Crystal & Symmetry & System & Functional & Result \\
\hline
CoP$_{4}$O$_{11}$ (cobalt ultraphosphate) & P2$_{1}$/c & - & r2SCAN+U & net magnetization 0.19 μB per atom \\
Li$_{2}$BeSiO$_{4}$ (lithium beryllium silicate) & Pc & 300 K & r2SCAN & grain-interior phonon thermal conductivity parallel to a at 100 nm grain size 15 W/mK; phonon thermal conductivity in the b direction inside one 100 nm grain 14 W/mK; intragrain lattice thermal conductivity along c for a grain size of 100 nm 15 W/mK \\
LaNiRhP$_{2}$ (lanthanum nickel rhodium phosphide) & P4/nmm & - & r2SCAN & maximum ρλ over the transport axes 47.1 ×10⁻¹⁶ Ω m² \\
AgNa$_{5}$Si$_{2}$S$_{7}$ & C2/c & - & r2SCAN & calculated band gap 2.94 eV \\